Calculated properties

| crystal | symmetry | case | theory | free-carrier plasma energy [eV] |
|---|---|---|---|---|
| Ca2PdH5 | Immm | wavelength: 633, thickness: 10 | r²SCAN+rVV10, from the optical spectrum | 4.06 |
| TaNbS | No. 129 | - | r²SCAN, from the optical spectrum | 3.33 |